Calculated properties

[DFT-r2SCAN] orthorhombic Mg₂Zn₂In (Cmmm): cell volume (10 atoms) = 190.7 Å³, volume per atom = 19.07 Å³
[PET-OMAD-S (machine-learned potential)] Ba2HfS4 (Pbam): cell volume = 373.5 Å³, number of formula units Z = 2
[r²SCAN+D3(BJ)] B2 YIn (Pm-3m): cell volume (Z = 1) = 52.02 Å³
[MACE-MPA-0 (machine-learned potential)] cubic Ba₂AuP (Fm-3m): cell volume = 502.1 Å³, number of atoms in the cell = 16
[PBE+U] BaAgCoF6 (Cc): cell volume (36 atoms) = 629.6 Å³, volume per atom = 17.49 Å³
[DFT-PBEsol] rhombohedral ordered Mg₀.₅Zn₀.₅S₀.₅Se₀.₅ (R3m): cell volume (hexagonal axes) = 270.3 Å³, number of atoms in the cell = 12
[DFT-r2SCAN] NaCl-type scandium monoxide: cell volume (Z = 4) = 87.76 Å³, volume per atom = 10.97 Å³
[SevenNet-l3i5+D3(BJ) (machine-learned potential)] rhombohedral ordered Cd₀.₂₅Hg₀.₇₅S (R3m): cell volume (hexagonal axes, 24 atoms) = 621.4 Å³, volume per atom = 25.89 Å³
[DFT-r2SCAN] tetragonal Pd₆InSn (P4/mmm): cell volume (Z = 1) = 128.0 Å³
[r²SCAN+rVV10] rhombohedral Ba₃LaAcSb₂Se₃ (R3m): cell volume (hexagonal axes, 30 atoms) = 1097 Å³, volume per atom = 36.56 Å³
[r²SCAN+D4+SOC] monoclinic Te₄Sb₃AsSe₂ (Cm): cell volume = 603.6 Å³, number of formula units Z = 2, volume per atom = 30.18 Å³
[DFT-r2SCAN] Au7Cd2Ga2 (C2/m): cell volume (22 atoms) = 411.3 Å³, volume per atom = 18.70 Å³
[MACE-MPA-0 (machine-learned potential)] cubic In₂MnZnF₆ (Fm-3m): cell volume = 622.8 Å³, number of formula units Z = 4, volume per atom = 15.57 Å³
[PET-OMat-S (machine-learned potential)] tetragonal molybdenum(VI) oxide (MoO₃) (P4/nmm): cell volume (8 atoms) = 116.8 Å³
[LAK] tetragonal TaCuAl₂ (P4/mmm): cell volume = 60.33 Å³, number of formula units Z = 1, volume per atom = 15.08 Å³
[DFT-PBEsol] antiperovskite Ca₃SbN: cell volume = 110.7 Å³, number of formula units Z = 1, volume per atom = 22.15 Å³